Task: estimate the r²SCAN+rVV10 result for Ba$_{6}$PS$_{4}$ in Cmcm.
Answer: bulk elastic modulus 37 GPa

Task: estimate the r²SCAN+rVV10 result for BaCu$_{3}$Te$_{3}$ in P6$_{3}$/m.
Answer: bulk elastic modulus 34 GPa